DFT results

Within r²SCAN+rVV10, Li16V3S11 in R-3m, no. 166 is found to have a unit cell volume (hexagonal axes) of 1353 Å³, a number of formula units Z of 3 and a volume per atom of 15.03 Å³.
Within r²SCAN+rVV10, Cu2HgSnSeS3 in Cm, no. 8 is found to have a unit cell volume of 348.8 Å³ and a number of formula units Z of 2.
CuW in P4/mmm was studied in MACE-MPA-0 (machine-learned potential), where its unit cell volume equals 27.97 Å³ and its number of atoms in the cell equals 2.
NbSiC2 in P6_3mc, no. 186 was studied in GGA-PBE, where its unit cell volume (Z = 2) equals 99.48 Å³.
rock-salt zirconium mononitride was studied in vdW-DF, where its unit cell volume (8 atoms) equals 100.0 Å³ and its volume per atom equals 12.51 Å³.
AgPO2F2 in C2/c, no. 15 was studied in r²SCAN, where its unit cell volume (Z = 16) equals 1507 Å³.
CaInF3 in R-3c was studied in r²SCAN, where its unit cell volume (hexagonal axes) equals 518.4 Å³ and its number of atoms in the cell equals 30.
Within r²SCAN+rVV10, ZnBeSe2 in P-4m2, no. 115 is found to have a unit cell volume (4 atoms) of 78.64 Å³.
Within GGA-PBEsol, BaAuFeF6 in C2, no. 5 (remark: doubtful: two programs disagree under PBEsol) is found to have a unit cell volume of 307.4 Å³ and a number of formula units Z of 2.
Within r²SCAN+D4, Li5I2Br3 in I4/mmm, no. 139 is found to have a unit cell volume (20 atoms) of 464.4 Å³.
Within r²SCAN+D4, C4O2NCl3 in P21 is found to have a unit cell volume of 370.8 Å³ and a number of atoms in the cell of 20.
HfNbB4 in P6/mmm, no. 191 was studied in r²SCAN, where its unit cell volume (Z = 1) equals 57.23 Å³.
Within SOGGA, Pt6In2N in Fm-3m is found to have a unit cell volume of 545.6 Å³, a number of atoms in the cell of 36 and a volume per atom of 15.16 Å³.
Within MACE-MPA-0 (machine-learned potential), Zr3Ti2NbNi9 in Cm is found to have a unit cell volume of 425.5 Å³ and a number of formula units Z of 2.
CaPbTi2O6 in P4mm, no. 99 was studied in OFR2, where its unit cell volume (10 atoms) equals 120.4 Å³.
Within r²SCAN+rVV10, C5H6ClNO5 in P-1, no. 2 is found to have a unit cell volume (36 atoms) of 347.0 Å³.
Within r²SCAN+SOC, InAu2Al in P4/mmm is found to have a unit cell volume of 73.42 Å³, a number of formula units Z of 1 and a volume per atom of 18.35 Å³.
SrRu2Si in Pnma, no. 62 was studied in r²SCAN, where its unit cell volume equals 295.0 Å³ and its number of atoms in the cell equals 16.
BaLaSn2O6 in R32 was studied in GGA-PBE, where its unit cell volume (hexagonal axes) equals 453.4 Å³ and its number of formula units Z equals 3.
Within r²SCAN, ZnGaAlSe4 in I-4, no. 82 is found to have a unit cell volume of 336.6 Å³, a number of atoms in the cell of 14 and a volume per atom of 24.04 Å³.
Within MACE-MPA-0 (machine-learned potential), orthorhombic perovskite cadmium metastannate is found to have a unit cell volume of 251.0 Å³ and a number of formula units Z of 4.
Within PET-OMAD-S (machine-learned potential), RbBrCl2 in R-3m, no. 166 is found to have a unit cell volume (hexagonal axes, Z = 3) of 358.1 Å³ and a volume per atom of 29.84 Å³.
SrAl2ZrO6 in I-42m was studied in GGA-PBE, where its unit cell volume equals 208.7 Å³ and its number of atoms in the cell equals 20.
Within rev-vdW-DF2, PdCu2Al3 in P4/mmm, no. 123 is found to have a unit cell volume (Z = 1) of 81.60 Å³.
C12H9N5PtS2 in P-1, no. 2 was studied in r²SCAN+rVV10, where its unit cell volume (58 atoms) equals 664.1 Å³.
Within HISS, K4Au4Se2TeS in Imm2, no. 44 is found to have a unit cell volume of 761.4 Å³, a number of formula units Z of 2 and a volume per atom of 31.73 Å³.
Within GGA-PBEsol, Hf4AuSiC2 in Amm2 is found to have a unit cell volume (16 atoms) of 249.3 Å³.
Y2PdAl in Fm-3m, no. 225 was studied in GGA-PBEsol, where its unit cell volume (16 atoms) equals 353.9 Å³.
Within r²SCAN, SrTiO3 in Ima2 is found to have a unit cell volume (20 atoms) of 239.0 Å³ and a volume per atom of 11.95 Å³.
Within r²SCAN, YMo in C2/m, no. 12 is found to have a unit cell volume of 3901 Å³ and a number of formula units Z of 80.
Fe2AlB2 in Pbam, no. 55 was studied in r²SCAN, where its unit cell volume (Z = 6) equals 268.5 Å³.
BaLa2Mn4As4O2 in I4/mmm, no. 139 was studied in r²SCAN, where its unit cell volume (26 atoms) equals 540.5 Å³.